| formula | symmetry | case | method | remark | result |
|---|---|---|---|---|---|
| Cd$_3$Zn$_2$SeTe$_4$ | R3m, #160 | - | PET-OMat-S (machine-learned potential) | - | E$_{form}$ -0.5 eV per atom |
| V$_6$CN$_2$ | P4$_2$/mnm, #136 | - | r2SCAN | - | cell volume per atom 11 Å^3/atom |
| tricalcium aluminate | I4/mmm, #139 | Li on the Ca site, Wyckoff site 4e at 0, 0, 0.18, growth conditions giving the lowest defect formation energy | r2SCAN with HSE06 band edges | further charges may be stable | formation energy with the Fermi level at midgap 0.23 eV |
| YHfAl$_6$ | P$\bar{6}$m2, #187 | - | PET-OMat-S (machine-learned potential) | - | cell volume per atom 18 Å^3/atom |
| MgHgZn2S4 | R3m | - | r2SCAN+D4 | - | cell volume per atom 22 Å^3/atom |
| strontium pyrotantalate | Cmcm, #63 | hole carriers | HSE06 + spin-orbit coupling | - | S at carrier concentration 1e+18 cm⁻³ and T = 900 K 811 μV/K; S at carrier concentration 1e+19 cm⁻³ and T = 900 K 613 μV/K; S at carrier concentration 1e+20 cm⁻³ and T = 900 K 415 μV/K; S at carrier concentration 1e+21 cm⁻³ and T = 900 K 223 μV/K |
| SmCuS$_2$ | P2$_1$/c, #14 | - | r2SCAN+rVV10 | 4f moments left out | magnetization M 0.0 μB per atom |
| HoRh$_2$B$_2$C | I4/mmm, #139 | - | r2SCAN | - | R at λ = 450 nm 51 %; R at λ = 550 nm 50 %; R at λ = 633 nm 50 %; R at λ = 650 nm 50 % |